DFT results

formula	space group	system	functional	remark	result
LiAlCr4O8	F-43m	-	r2SCAN+U	-	net magnetization 0.00 μB per atom
CrIrO4	Cmmm	-	r2SCAN+U	-	Drude plasma frequency 2.49 eV; rms electron group velocity at E$_F$ 2.55 ×10⁵ m/s; interconnect figure of merit ρλ 21.8 ×10⁻¹⁶ Ω m²; minimum plasma energy ħω_p 2.07 eV; highest plasma frequency ω$_p$ in any direction 3.00 eV; product of resistivity and electron mean free path along the most favourable axis 16.7 ×10⁻¹⁶ Ω m²
YSc$_2$N$_3$(1 0 0)	Cmcm	5.7 Å thick film	r2SCAN+D3(BJ)	-	surface energy 1.88 J m⁻²
Fe$_5$(PO$_4$)$_4$	P-1	double counting: following, bands: pbesol, kelvin: 600	PBEsol+DMFT at 600 K	-	DMFT fractional weight of one magnetic ion species in the states at the poorer gap edge 85 %
NbNOF$_6$(1 0 1)	P-1	-	r2SCAN+rVV10	-	surface energy 0.21 J m⁻²
Zr$_6$Co$_2$N	C2/m	-	r2SCAN	-	B$_0$ 123 GPa
cubic K2PtBr6	Fm-3m	-	r2SCAN + SOC	The undoped crystal's own electrons and holes change the coefficient by 10 μV/K or more up to 10¹⁸ per cm³ at 900 K, and the second set's often at heavier doping and lower temperature too. Those values hang on the gap, and on giving electrons and holes the same relaxation time. r2SCAN usually makes a gap too narrow. HSE06 gives these bands a gap of 1.94 eV	thermopower of the undoped material at 600 K assuming DOS-proportional scattering -986 μV/K; thermopower of the undoped material at 900 K assuming DOS-proportional scattering -678 μV/K
TaOI$_2$	C2/m	$\mathrm{N_{O}}$	HSE06	-	(0/-1) thermodynamic transition level above the valence band edge 0.58 eV; (0/-1) thermodynamic transition level below the conduction band edge 1.10 eV
Zn₂YLaAs₂O₂	#99	Zr_Y center	r2SCAN with HSE06 band edges	-	zero-phonon energy for hole capture at a centre of charge 0 1.24 eV; Franck–Condon relaxation energy on hole trapping by the 0 charge state 0.33 eV; mean phonon energy E$_{ph}$ for capture of a hole by the 0 charge state 55 meV; lower limit on the Huang–Rhys factor for hole capture by a center of charge 0 6.1; ΔE$_b$ (classical, nonradiative hole capture, q = 0) 0.62 eV; peak emission energy E$_{em}$ for hole capture at charge 0 (if radiative) 0.91 eV
F-43m BeSe(100)/P3$_1$21 Te(10-10) interface	-	-	r2SCAN+rVV10 with HSE06 band edges	-	VBO (film − the substrate) -0.31 eV; CBO (film − the substrate) 2.61 eV
BaZr(IO$_3$)$_6$	P-1	-	r2SCAN + SOC	-	energy separation of the spin-split valence bands 0.00 meV; valence-band spin-splitting coefficient α 0.00 eV Å; CB spin splitting 0.00 meV; SOC-induced spin-splitting parameter α (conduction band) 0.00 eV Å
BaSrMgTaO6	F-43m	-	r2SCAN	-	computed E$_g$^SOC 0.00 eV
BiCrAsO$_6$	C2	-	r2SCAN+U	-	formation energy per atom -1.67 eV per atom
zinc-blende SiGe	F-43m	Ru substituting for Si, 1 in 16	r2SCAN	doubtful	average distance from the impurity site to the 4 nearest atoms 2.380 Å
SrBiO3	P21/c	-	r2SCAN	-	orientation-averaged linear expansion coefficient α(300 K) 11.0 ppm/K; mean α$_L$ (300–1000 K) 12.0 ppm/K; mean linear CTE at 300 K (full QHA) 11.6 ppm/K; thermodynamic Gruneisen parameter (300 K) 1.68; thermal pressure coefficient γ$_V$ at 300 K 3.9 MPa/K; relative volume increase due to zero-point motion 0.63 % of volume
Sr$_2$SnI$_6$	R-3m	pressure: 2 GPa	r2SCAN+D3(BJ)	-	volume 39.7 Å³/atom
MgAu$_2$Sn	Pm	-	r2SCAN	-	imaginary part of the interband dielectric function at 0.5 eV 96; imaginary part of the interband dielectric function at 0.75 eV 81; imaginary part of the interband dielectric function at 1 eV 53; imaginary part of the interband dielectric function at 1.25 eV 35; imaginary part of the interband dielectric function at 1.5 eV 26; imaginary part of the interband dielectric function at 2 eV 19
ordered CuTe$_{0.2}$S$_{0.8}$	P-1	-	r2SCAN+rVV10	-	volume 18.0 Å³/atom
RbScSiSe$_4$	P2$_1$/m	-	HSE06	-	computed smallest direct gap 2.39 eV; computed E$_g$^SOC 2.29 eV
BaHfN$_2$	P4/nmm	$\mathrm{C_{N}}$, Wyck. 2a, frac. coords. 0.75 0.25 0, most defect-favoring growth limit	r2SCAN with HSE06 band edges	further charges may be stable	defect formation energy at mid-gap 1.53 eV
K$_2$NiCrSe$_4$	Fddd	-	r2SCAN	-	Curie temperature T$_C$ 283 K; MFA critical temperature T$_c$ 449 K; Curie-Weiss temperature θ$_{CW}$ 449 K; magnon bandwidth W 218 meV
PdAg	I4$_1$/amd	-	r2SCAN	-	mean Bader basin volume V$_{Bader}$ of Pd 16.4 Å³; mean Bader basin volume V$_{Bader}$ of Ag 15.6 Å³
Au$_2$TiGa	Fm-3m	-	r2SCAN	-	d$_{NN}$(Au–Ga) 2.78 Å; d$_{NN}$(Au–Ti) 2.78 Å
Ca$_2$GaNbO$_6$	C2/m	-	r2SCAN	-	hole Fröhlich coupling constant 4.18; binding energy of the hole polaron 333 meV; mean polar LO phonon energy 75 meV